DFT results

We ran DFT-r2SCAN on triclinic ZnInF₄ (P1, triclinic) and found that its mean Zn Bader volume is 9.0 Å3, its mean In Bader volume is 15.6 Å3 and its mean F Bader volume is 12.5 Å3.
We ran DFT-r2SCAN on CeHf3O8 (P1) and found that its mean Ce Bader volume is 14.6 Å3, its mean Hf Bader volume is 9.9 Å3 and its mean O Bader volume is 12.1 Å3.
We ran r2SCAN+rVV10 on rhombohedral Pd₃PtSe₈ (R3̄m, rhombohedral) and found that its mean Pd Bader volume is 15.4 Å3, its mean Pt Bader volume is 17.4 Å3 and its mean Se Bader volume is 25.2 Å3.
We ran DFT-r2SCAN on orthorhombic KSb(NO₃)F₃ (Pbca, orthorhombic) and found that its mean K Bader volume is 19.7 Å3, its mean Sb Bader volume is 17.4 Å3, its mean N Bader volume is 5.6 Å3, its mean O Bader volume is 14.6 Å3 and its mean F Bader volume is 17.0 Å3.
When orthorhombic W₃CrB₂ (Fmm2, orthorhombic) is calculated with DFT-r2SCAN, the mean W Bader volume is 14.1 Å3, the mean Cr Bader volume is 9.6 Å3 and the mean B Bader volume is 9.2 Å3.
When hexagonal BaSr₂Al₆ (P6/mmm, hexagonal) is calculated with DFT-r2SCAN, the mean Ba Bader volume is 29.7 Å3, the mean Sr Bader volume is 22.4 Å3 and the mean Al Bader volume is 31.8 Å3.
We ran r2SCAN+rVV10 on monoclinic Ba₃Pd₂Sb₄ (C2/m, monoclinic) and found that its mean Ba Bader volume is 28.3 Å3, its mean Pd Bader volume is 27.2 Å3 and its mean Sb Bader volume is 35.4 Å3.
When Ag₂MgGaF₇ weberite is calculated with DFT-r2SCAN, the mean Ag Bader volume is 19.4 Å3, the mean Mg Bader volume is 4.4 Å3, the mean Ga Bader volume is 6.4 Å3 and the mean F Bader volume is 13.2 Å3.
We ran r2SCAN+rVV10 on tetragonal BaPd₂Sb₂ (I4/mmm, tetragonal) and found that its mean Ba Bader volume is 26.3 Å3, its mean Pd Bader volume is 21.7 Å3 and its mean Sb Bader volume is 26.6 Å3.
We ran DFT-r2SCAN on tetragonal Y₄BSe₂S (I4̄m2, tetragonal) and found that its mean Y Bader volume is 15.7 Å3, its mean B Bader volume is 27.3 Å3, its mean Se Bader volume is 30.5 Å3 and its mean S Bader volume is 27.6 Å3.
We ran DFT-r2SCAN on monoclinic YNi₃Si₂ (C2/m, monoclinic) and found that its mean Y Bader volume is 14.0 Å3, its mean Ni Bader volume is 13.5 Å3 and its mean Si Bader volume is 14.5 Å3.
We ran DFT-r2SCAN on tetragonal V₃W₂Ru (P4/mmm, tetragonal) and found that its mean V Bader volume is 9.8 Å3, its mean W Bader volume is 18.4 Å3 and its mean Ru Bader volume is 18.3 Å3.
When orthorhombic SrPtZn (Pnma, orthorhombic) is calculated with DFT-r2SCAN, the mean Sr Bader volume is 18.2 Å3, the mean Pt Bader volume is 30.1 Å3 and the mean Zn Bader volume is 17.0 Å3.
We ran r2SCAN+rVV10 on monoclinic InSb₃Se₆ (P2₁/m, monoclinic) and found that its mean In Bader volume is 16.6 Å3, its mean Sb Bader volume is 24.8 Å3 and its mean Se Bader volume is 30.7 Å3.
We ran DFT-r2SCAN on monoclinic Y₂Ir₂Zn (C2/c, monoclinic) and found that its mean Y Bader volume is 15.4 Å3, its mean Ir Bader volume is 26.7 Å3 and its mean Zn Bader volume is 16.7 Å3.
We ran r2SCAN+rVV10 on triclinic C₉H₈BrN₃O (P1̄, triclinic) and found that its mean C Bader volume is 9.5 Å3, its mean H Bader volume is 5.9 Å3, its mean O Bader volume is 17.0 Å3, its mean N Bader volume is 14.5 Å3 and its mean Br Bader volume is 33.9 Å3.
When Ti3FeCo2 (P-3m1) is calculated with DFT-r2SCAN, the mean Ti Bader volume is 9.9 Å3, the mean Fe Bader volume is 16.8 Å3 and the mean Co Bader volume is 16.6 Å3.
When Sc2(SO4)3 (R-3c) is calculated with DFT-r2SCAN, the mean Sc Bader volume is 8.3 Å3, the mean S Bader volume is 3.4 Å3 and the mean O Bader volume is 16.6 Å3.
We ran DFT-r2SCAN on NaCl-type PaAs and found that its mean Pa Bader volume is 22.0 Å3 and its mean As Bader volume is 26.3 Å3.